With PBEsol, we obtain for TaInSe2 (P-6m2) a volume of the unit cell (4 atoms) of 92.14 Å³.